Simulation summary

| formula | space group | system | functional | remark | result |
|---|---|---|---|---|---|
| Nb2CSi | Pmm2 | - | rMS-RPBEl | - | volume 14.5 A^3/atom |
| Y$_6$Pd$_5$Cu | Cmmm | - | r2SCAN meta-GGA | - | elastic tensor component C$_{11}$ 135 GPa; elastic tensor component C$_{12}$ 73.1 GPa; elastic tensor component C$_{13}$ 68.7 GPa; elastic tensor component C$_{22}$ 135 GPa; elastic tensor component C$_{23}$ 68.5 GPa; elastic tensor component C$_{33}$ 141 GPa |
| AlSiCN | P3m1 | (11-20) plane strained biaxially by +1.5% | r2SCAN meta-GGA | - | strain component in the direction normal to (11-20) -0.571 % |
| Sc$_2$Te$_3$ (scandium sesquitelluride) | Fddd | - | LAK | doubtful: it includes the strain energy of another functional's geometry | formation energy per atom -1.27 eV atom⁻¹ |
| Nd5Mg2 | C2/c | - | r2SCAN meta-GGA | - | shear modulus 14 GPa; tensile modulus 38 GPa |
| HgRuBr6 | C2/m | - | r2SCAN+rVV10 | - | density of states effective mass of holes 2.3 m_0; hole effective density of states (Nv) at room temperature 8.7e+19 cm^-3; splitting between the top valence band and the next same-spin band 0.03 eV |
| ordered CdS$_{0.5}$Te$_{0.5}$ | R3m | - | HSE06 hybrid DFT | - | softest optical mode frequency at q = 0 (negative if unstable) 25.52 cm^-1 |
| Sr3Co2O5Cl2 | Imm2 | - | r2SCAN+U and HSE06 | - | optical dielectric constant 4.65; ionic contribution to the dielectric constant 15.3; optical index n 2.16; birefringence magnitude 0.298; optical reflectivity at photon energies below E$_g$ 0.134; high-frequency polarizability α$_∞$ 24.1 Å³ per formula unit |
| Fe$_6$Si | R-3m | ruthenium at the iron position (Ru$_{\mathrm{Fe}}$) (next to 8 Fe), 1 out of 24 | PET-OMat-S (machine-learned potential) | - | ΔE$_{sub}$ 0.73 eV |
| Bi$_4$TaO$_4$(AsO$_4$)$_3$ | P-4 | - | r2SCAN+rVV10 | - | total magnetic moment per atom 0.00 Bohr magnetons per atom |
| HoMgIn | P-62m | - | HSE06 hybrid DFT | - | undoped Seebeck coefficient at room temperature in the density-of-states scattering model 2 μV K⁻¹; undoped Seebeck coefficient at 600 K in the density-of-states scattering model 4 μV K⁻¹; undoped Seebeck coefficient at 900 K in the density-of-states scattering model 4 μV K⁻¹ |
| monolayer GaSe on Ti(0001) | - | - | r2SCAN+rVV10 with HSE06 band edges | the sheet didn't stay whole; this method failed a lab check: a barrier's change between two contacts, against spectra | electron Schottky barrier 1.58 eV; hole Schottky barrier 1.40 eV |
| 2H-tungsten(IV) selenide | - | hydrogen at the selenium position (H$_{\mathrm{Se}}$), at the defect's most favorable μ limit | r2SCAN+rVV10 with HSE06 band edges | - | formation energy with the Fermi level at midgap 2.56 eV |
| Y$_4$C$_7$ | P2$_1$/c | boron at the carbon position (B$_{\mathrm{C}}$), Wyckoff site 4e at 0.3, 0.65, 0.24, growth conditions giving the lowest defect formation energy | r2SCAN with HSE06 band edges | further charges may be stable | formation energy with the Fermi level at midgap 0.71 eV |
| Hf$_2$TiN$_2$ | R3m | at the lattice parameters of Hf$_2$ZrN$_2$ | DFT (PBEsol) | - | phonon-limited in-plane resistivity ρ$_{ab}$ at room temperature 150.1 μΩ-cm; c-axis ρ$_e$-ph at room temperature 153.6 μΩ-cm; electron-phonon coupling parameter 1.136; electron MFP at room temperature 1.519 nm |
| MgPtIn | P-62m | - | r2SCAN meta-GGA | - | Pt 5d partial density of states at the Fermi level per eV per Pt atom 0.16; In 5s partial density of states at the Fermi level per eV per In atom 0.095; In 5p partial density of states at the Fermi level per eV per In atom 0.44 |